Calculated properties

compound, space group, system, functional, r²SCAN adhesion energy per unit area on magnesium (0001) [J/m^2], Wad/W_coh with Mg(0001) (r2SCAN)
Hf3N, R-3m, partner: Mg(0001), r2SCAN, 2.77, 2.26